{"formula": "AgPd3Zr2", "sg": "P4mm, No. 99", "xc": "r²SCAN", "ρλ product along the least favorable axis [×10⁻¹⁶ Ω m²]": 26.0}